Calculated properties

According to MACE-MPA-0 (machine-learned potential), Mg2ZrTiO6 (space group P21/c) has a Debye temperature derived from elastic moduli of 667.5 K.

According to r2SCAN+rVV10, Co1 Ga2 Te6 V1 (space group P3m1) has a ΔHf of -0.32 eV atom⁻¹.

According to r2SCAN, In3 Rh1 Sc8 (space group P63mc) has a PDOS(EF) of scandium 3d orbitals per eV per atom of Sc of 0.28, a PDOS(EF) of rhodium 4d orbitals per eV per atom of Rh of 0.049, a PDOS(EF) of indium 5s orbitals per eV per atom of In of 0.006 and a PDOS(EF) of indium 5p orbitals per eV per atom of In of 0.075.

According to r2SCAN, Hf5Co4Pd (space group P4/mmm) has a ΔHf of -0.45 eV atom⁻¹.

At the r2SCAN shifted to the HSE06 gap level, NaZnAsO4·2H2O (space group P-1) shows an energy at which direct absorption first reaches 1 per micrometre of 5.43 eV, a theoretical blueshift of the absorption onset from the bandgap of 0.15 eV, an energy at which direct absorption first reaches 10 per micrometre of 5.94 eV, a direct optical absorption coefficient α at λ = 589 nm of 0.00 per μm and an ideal solar conversion efficiency of a 0.5 micron thick PV cell without phonon-assisted absorption of 0.0 %.

At the r2SCAN with HSE06 band edges level, the V_Se defect in Al1 B1 Cu2 Se4 (space group I-4) (Δμ at the growth limit of lowest defect ΔHf) shows a defect formation enthalpy with the Fermi energy at midgap of 2.59 eV.

At the HSE06 level, SrCuAs (space group P63/mmc) shows a theoretical lowest direct bandgap of 0.929 eV.

According to HSE06, Ag2 Cs3 O4 (space group Cmcm) has a theoretical electronic band gap of 2.05 eV.

According to PET-MAD-S 1.6 (machine-learned potential), Ag1 In5 Mg4 (space group P4/mmm) (remark: without LO-TO splitting) has a highest Γ-point phonon frequency of 203 cm^-1.

According to PBEsol, Al1 Bi2 I1 S4 (space group C2/m) ((001)-plane biaxial strain: -2%) has an average volume per atom of 24.9 Å³/atom.

At the r2SCAN level, Pt2 Ti1 Zn1 (space group Pmmn) shows an unscreened free-carrier plasma energy ħω_p of 4.21 eV, a minimum unscreened plasma energy over polarizations of 3.16 eV, a ħω of the lowest plasmon of 12.46 eV, a solar-weighted absorptance of an optically thick sample of 43 %, a luminous transmittance T_lum for a 10 nm thin film of 20 % and a hyperbolic spectral bandwidth Δ(ħω) of 0.00 eV.

According to r2SCAN+rVV10, the neutral V_Cd defect in Cd1 Cs1 Lu1 Te3 (space group Cmcm) has a net magnetic moment of the vacancy supercell relative to the pristine supercell of 0.00 μ_B.

At the r2SCAN + spin-orbit coupling level, electrons as charge carriers in Ge1 Hf1 Se1 (space group P4/nmm) (remark: The undoped crystal's own electrons and holes change the coefficient by 10 μV/K or more up to 10²⁰ per cm³ at 300 K, up to 10²¹ at 600 K and up to 10²¹ at 900 K, and the second set's often at heavier doping and lower temperature too. Those values, of which some even have their sign reversed, hang on the overlap, and on giving electrons and holes the same relaxation time. r2SCAN can close a real gap. HSE06 gives these bands no gap) shows a max. power factor/τ (T = 300 K) of 63 ×10¹⁰ W/(m K² s).

According to HSE06, the Sr_Ga defect in Ga2 P4 Sr3 (space group C2/c) has a charge-state transition level (1-/1+) referenced to the VBM of 0.50 eV and a charge-state transition level (1-/1+) under the CBM of 1.27 eV.

According to r2SCAN, Cr1 Cu1 S4 Sn1 (space group Imma) (T/K = 600) has an a-axis phonon thermal conductivity κph of 4.2 W/(m·K), a b-direction phonon thermal conductivity kph of 3.9 W/(m·K) and a phonon thermal conductivity parallel to c of 3.8 W/(m·K).

At the r2SCAN level, Au1 Ba2 Sn1 (space group P21/m) shows a theoretical band gap with SOC of 0.00 eV.

At the r2SCAN level, Ge1 Ni1 U1 (space group Pnma) shows an elastic stiffness C11 of 121 GPa, an elastic stiffness C12 of 51.7 GPa, an elastic stiffness C13 of 66.7 GPa, an elastic stiffness C22 of 196 GPa, an elastic stiffness C23 of 76.1 GPa and an elastic stiffness C33 of 160 GPa.

According to r2SCAN+rVV10, Ba2 Pa1 S6 Tl3 (space group C2/m) has a principal EFG component Vzz at the Ba site of 7.07 ×10²¹ V/m², a η of the EFG at Ba of 0.36, a Ba quadrupolar coupling constant CQ (absolute value) of 40.3 MHz, a highest nuclear quadrupole resonance frequency of barium of 20.6 MHz, a principal EFG component Vzz at the Pa site of 8.04 ×10²¹ V/m² and a η of the EFG at Pa of 0.01.

According to r2SCAN, Au1 In1 Pt1 Rh1 (space group F-43m) has a lightness in the CIE L*a*b* color space of 78, a color coordinate a* of 3, a CIELAB b* (+ yellow, − blue) of 0.00 and a CIELAB chroma of 3.

At the r2SCAN+rVV10 level, a (101) slab of Cs2 Mo1 S4 (space group Pnma) (top layer 2 S, then Cs) shows a γ_surf of 0.27 J/m2.

According to r2SCAN+rVV10, Ba1 Dy2 S4 (space group Pnma) (T/K = 300) has a lattice contribution to the thermal conductivity along a within one grain of size 100 nm of 1.6 W/(m·K), an intragranular κ_lat along the b axis (grain size 100 nm) of 3.6 W/(m·K) and a single-grain lattice thermal conductivity κl (c axis, 100 nm grain) of 1.7 W/(m·K).

According to r2SCAN, Ti4 V1 Zn1 (space group C2/m) has an average volume per atom of 16.3 Å³/atom.

At the r2SCAN level, half-Heusler TiPdSn (space group F-43m) shows a largest electro-optic tensor element rij of 1.26 pm/V, a (n³r)_max of 127 pm/V, a highest n³r normalized by the relative permittivity in the field direction of 4.66 pm/V and an index of refraction of 4.658.

According to PBEsol, As1 Bi4 Ga4 In1 (space group R3m) has a softest optical mode frequency at q = 0 (negative if unstable) of 19.62 cm^-1.

According to r2SCAN+rVV10 and r2SCAN, hexagonal CsCdCl3 (space group P63/mmc) has a ν of the strongest IR band of 242 cm^-1, an IR intensity of the most intense mode of 224 km/mol, a total IR intensity of 678 km/mol and a frequency of the highest polar LO mode of 294 cm^-1.

According to r2SCAN, Co1 Hf1 Si2 Zr1 (space group C2/m) has a log-log slope of magnetic moment versus volume of 2.56 and a B of 166 GPa.

According to r2SCAN shifted to the HSE06 gap, Ba1 Cu1 F4 (space group I4/mcm) has a refractive index in the long-wavelength limit of 1.48, a high-frequency dielectric constant of 2.20, a 589 nm refractive index of 1.49, a static electronic birefringence of 0.015, a double refraction for 589 nm light of 0.016 and an Abbe no. of 82.

At the PBEsol level, Au5 Ni4 (space group C2/m) (remark: doubtful) shows a net magnetization of 0.12 μB per atom.

According to r2SCAN, Au1 Ga1 Mn2 (space group P4/mmm) (remark: metallic, and in good metals electrons carry most of the heat) has a bulk-to-shear modulus ratio of 2.14, a longitudinal wave velocity of 4.13 km s⁻¹, a transverse wave speed cT of 2.21 km s⁻¹, a vm of 2.47 km s⁻¹, a Debye temperature θD of 295 K and a κph,min of 0.77 W/(m·K).

According to r2SCAN with HSE06's shift, amorphous Ge41As25Se34 (remark: a learned potential made the glass; this method failed a lab check: Tauc gap, between like materials) has a theoretical Tauc band gap of 0.752 eV.

At the r2SCAN level, O6 Ru1 Sr2 Ta1 (space group C2/m) shows a principal EFG component Vzz at the Sr site of -1.66 ×10²¹ V/m², a η of the EFG at Sr of 0.62, a Sr quadrupolar coupling constant CQ (absolute value) of 12.2 MHz, a highest nuclear quadrupole resonance frequency of strontium of 1.97 MHz, a principal EFG component Vzz at the Ru site of -8.78 ×10²¹ V/m² and a η of the EFG at Ru of 0.40.

At the rev-vdW-DF2 level, Hf3 S5 Te1 (space group P3m1) ((0001)-plane biaxial strain: +2.4%) shows an average volume per atom of 24.0 Å³/atom.